{"compound": "RbMnI3", "space_group": "Imma, orthorhombic", "method": "r2SCAN", "unit-cell volume (20 atoms) [Å³]": 764.6, "volume per atom [Å³]": 38.23}